Formula & Symmetry & System & Theory & Remark & Result & measured \\
\hline
potassium metaphosphate & P2$_1$/c & substitutional Ca on the K site, Wyckoff site 4e at 0.23, 0.08, 0.88, growth conditions giving the lowest defect formation energy & r2SCAN with HSE06 band edges & - & formation energy with Fermi level at valence band top (charge +1) -3.28 eV; formation energy with Fermi level at valence band top (charge 0) 2.75 eV; formation energy with Fermi level at valence band top (charge -1) 7.36 eV & - \\
AlGaAs$_2$(001) with a ScRh overlayer & - & - & r2SCAN with HSE06 band edges & this method failed its lab check & electron barrier 0.79 eV; hole barrier 0.95 eV & - \\
Pu2C3-type diyttrium tricarbide & - & +0.8% uniaxial strain parallel to [001] & DFT-r2SCAN & - & density of states within about 0.4 eV of the Fermi level 0.337 states/eV per atom; energy relative to the unstrained cell 0.600 meV/atom; uniaxial stress, positive in tension 1.795 GPa & - \\
Zr$_2$V$_3$Ge$_4$ & Pnma & - & DFT-r2SCAN & - & nearest neighbours (V–Ge) 2.48 Å; nearest neighbours (Ge–Ge) 2.56 Å; nearest neighbours (Zr–Ge) 2.71 Å & - \\
bismuth triselenide & R$\bar{3}$m & external pressure of 2 GPa & TASK & - & theoretical band gap 0.00 eV & Bi2Se3 (tetradymite, R-3m) at ambient pressure: band gap = 0.27 eV (298 K) \\
gallium antimonide/In$_{0.125}$Al$_{0.875}$As$_{0.25}$Sb$_{0.75}$ heterojunction, strained to GaSb (001) & - & - & HSE06+SOC & - & hole barrier from the first layer into the second 0.478 eV; theoretical first layer's gap 0.589 eV; theoretical second layer's gap 1.410 eV & - \\
RbLi2FeO3 & Cmcm & - & r2SCAN+U & - & density 3.81 g/cm³; energy above competing phases 111 meV/atom & - \\
BaCrP$_2$O$_7$ & P$\bar{1}$ & for T = 600 K & r2SCAN+U & - & median speed (heat carriers along the worst direction) 1.6 km/s; median lifetime (heat carriers along the worst direction) 3.4 ps & - \\
W$_2$MoSe$_2$S$_4$ & P$\bar{6}$m2 & W-on-Mo antisite, in the growth limit that most favours this defect & r2SCAN+rVV10 with HSE06 band edges & - & formation energy with Fermi level in mid gap 0.02 eV & - \\
PtSe & R$\bar{3}$m & - & r2SCAN+rVV10 & - & reflectance (450 nm) 61 %; reflectance (550 nm) 57 %; reflectance (633 nm) 49 %; reflectance (650 nm) 48 % & - \\
SrZnSi & P-6m2 & - & DFT-HSE06 & - & formation energy -0.42 eV/atom & - \\
ruthenium tetraboride & Pmmn & - & DFT-r2SCAN & - & permittivity at 633 nm (ε1) 19; permittivity at 633 nm (ε2) 7.4 & - \\
WPdAu & P4/nmm & - & DFT-r2SCAN & - & states at the Fermi level 0.42 per eV per atom & - \\
Sr$_3$Al$_2$SnO$_9$ & P$\bar{3}$m1 & - & DFT-r2SCAN & - & log moment slope with log volume 0.23; hydrostatic bulk modulus 164 GPa & - \\
NaFeNbS$_3$ & P2$_1$/m & - & DFT-HSE06 & - & theoretical least direct gap 0.98 eV & - \\
tetragonal VNi$_3$(101) on top of rhombohedral KSmS$_2$(10$\bar{1}$4) & - & - & r2SCAN+rVV10 & - & shortest distance across 2.16 Å; interface dipole 1.47 eV & - \\